{"compound": "SrYAgF6", "space_group": "P-31c", "method": "HSE", "calculated minimum direct band gap [eV]": 5.19, "calculated electronic band gap Eg with SOC included [eV]": 5.11}
{"compound": "Y4CSn2", "space_group": "I4/mmm", "method": "GGA-PBEsol", "heat of formation [eV/atom]": -0.8}
{"compound": "LaCuO3", "space_group": "R-3c", "system": "(10-14) surface, ending in O over LaCuO", "method": "r²SCAN", "isotropic part of the surface stress tensor (positive for tension) [N/m]": 1.6}
{"compound": "Mo2ScO6 (20-1) surface", "space_group": "#14", "method": "r²SCAN", "surface energy per unit area [J/m^2]": 1.3}
{"compound": "InNbO4", "space_group": "P2/c", "method": "vdW-DF3-opt2", "heat of formation [eV/atom]": -2.4}
{"compound": "NpCe3O8", "space_group": "#166", "method": "HSE", "calculated minimum direct band gap [eV]": 1.91}
{"compound": "NbGaBa2O6", "space_group": "#123", "system": "-2.4% [100] uniaxial strain", "method": "MACE-MPA-0 (machine-learned potential)", "energy difference ΔE with respect to the unstrained lattice [meV atom⁻¹]": 5.572, "uniaxial stress (tension positive) [GPa]": -5.513}
{"compound": "TiV2O6", "space_group": "Cm", "method": "r2SCAN+U", "conduction-band effective mass [m_e]": 6.80}
{"compound": "Al4AsS3", "space_group": "I4/mmm", "method": "r²SCAN", "frequency of the lowest Γ-point optical mode (negative values denote imaginary frequencies) [1/cm]": 62.11}
{"compound": "Bi4Ag3ScBa2", "space_group": "#115", "method": "r2SCAN+rVV10", "n(Ba 5p) per atom summed over filled states": 6.0, "band center ε_5p − EF of occupied Ba states [eV]": -14.60, "n(Sc 3d) per atom summed over filled states": 1.8, "band center ε_3d − EF of occupied Sc states [eV]": -2.01, "n(Ag 4d) per atom summed over filled states": 9.8, "band center ε_4d − EF of occupied Ag states [eV]": -5.38}
{"compound": "Ru5FeV4", "space_group": "#123", "method": "r²SCAN", "magnetic moment at the Fe site [μ_B]": 3.35}
{"compound": "film of NaF (100) [Fm-3m] on MgO2H2 (0001) [P-3m1]", "method": "r2SCAN+rVV10", "work of separation (WoS) [J/m^2]": 0.447, "shortest nearest-neighbor distance across the interface [Å]": 1.74, "interfacial dipole [eV]": 0.462}